Simulation summary

## Fe2La3O10 (C2/m)
r2SCAN+U results
remark: without LO-TO splitting
highest zone-center phonon: 653 cm-1

## Sn2Cd2AsP3 (C2)
r2SCAN+rVV10 and r2SCAN results
strongest infrared line: 280 cm-1
strongest infrared line's intensity: 435 km/mol
total infrared intensity: 2474 km/mol
highest polar longitudinal frequency: 353 cm-1

## Ti4SrO8 (C2/m)
r2SCAN+U shifted to the HSE06 gap results
refractive index at 589 nm (nearly perpendicular to the ab plane): 1.88
refractive index at 589 nm (along b): 2.28
refractive index at 589 nm (at 3° from a): 2.73

## Fe4Te3Se (Imm2)
r2SCAN+rVV10 results
states at Fermi level with spin-orbit coupling: 0.13 per eV per atom